formula; space group; functional; heat of formation [eV/atom]
NbV4W5; P4/mmm; r²SCAN; -0.05
SrCa5Pd6; Immm; r²SCAN; -0.63
PbBrF; P4/nmm; r2SCAN+D3; -1.87
Ti4PdPt3Ge4; P-43m; OFR2; -0.86
Sr6Ag2S; P2_1/c; r²SCAN; -0.62
Sm2DyErN4; P2/m; r²SCAN; -1.88
CdZnSe2; Cm; r²SCAN; -0.79
Ac2PuN4; I4/mmm; r²SCAN; -1.29
Mo2AlRh; Pmm2; GGA-PBEsol; -0.17
Pt5Si2; C2/c; r²SCAN; -0.54
Y2Rh3GaGe4; P-4m2; r²SCAN; -0.78
Ac(SeO3)Cl; Pnma; r²SCAN; -2.23
C12H12N2O4; Cc; r2SCAN+rVV10; -0.31
Cu3(TeO3)2Cl2; C2/m; r2SCAN+rVV10; -0.94
Ca2Zn2Ge; C2/m; r²SCAN; -0.43
SnSb3; Pmm2; r2SCAN+rVV10; 0.01